DFT results

Calculations on 4H-copper with DFT-PBEsol (remark: doubtful: the k-mesh, or the interpolation on it, may be too coarse) yield a linear thermal expansivity normal to the c-axis at room temperature of 13.23 10⁻⁶/K and a linear thermal expansion coefficient parallel to the c axis at room temperature of 15.80 10⁻⁶/K. In the lab, Cu (fcc, Fm-3m) shows a linear thermal expansion coefficient of 16.6 10⁻⁶/K (298 K) and a linear thermal expansion coefficient of 17.7 10⁻⁶/K (293 to 573 K).